Computed values

With r²SCAN, we obtain for Ba2 Ho1 Nb1 O6 in No. 225 a maximum oxygen nuclear quadrupole resonance (NQR) frequency of 0.216 MHz.

Calculations on Au1 Ba2 Pt1 Zn6 in No. 225 with r²SCAN yield a maximum zinc nuclear quadrupole resonance (NQR) frequency of 12.3 MHz.

Calculations on Br6 Fr2 In1 K1 in No. 225 with r2SCAN+rVV10 yield a maximum bromine nuclear quadrupole resonance (NQR) frequency of 86.8 MHz.

Calculations on N4 Pa2 Ra1 in No. 227 with r²SCAN yield a maximum nitrogen nuclear quadrupole resonance (NQR) frequency of 0.112 MHz.